Calculated properties

According to PBEsol, CaGaSiH (P3m1) ((0001) in-plane biaxial strain of -3%) has a C33 of 78.79 GPa, a C44 of 44.49 GPa, an E_strain of 19.84 meV per atom, a Poisson's ratio (Voigt–Reuss–Hill average) of 0.223, an aggregate compressional wave velocity V_P of 6.132 km s⁻¹ and a v_t (polycrystal) of 3.662 km s⁻¹.

At the r²SCAN+U level, MnTaO3F (Pc) shows a maximum on-site magnetic moment of 4.19 μ_B, a magnetisation μ_0M of 0.00 T and an energy advantage of parallel spin alignment over the best alternative arrangement of -8 meV per magnetic atom.

At the PET-OMAD-S (machine-learned potential) level, TiNbSiGe (Cmm2) (remark: without LO-TO splitting) shows a highest phonon wavenumber at q = 0 (without LO–TO splitting) of 388 cm-1.

At the HSE06 level, AlMoO4 (P-1) shows a calculated band gap of 1.7 eV.

At the PW91 level, ordered Mg3As1.5P0.5 (R-3m) shows an electron effective mass of 0.10 m0.

According to VASP (r²SCAN), strained InP:Si with N_Si = 4×10¹³ cm⁻³ and ε = +0.6% (remark: the next with an even envelope) has a level spacing ΔE (ground to next level) of 29.4 meV.

According to r²SCAN+rVV10, averaged at 300 K, Li2In2GeSe6 (Cc) has an average hole effective mass of 1.33 m0.

At the PBE level, Cs2TiS3 (Cmcm) shows a formation energy per atom of -1.4 eV per atom.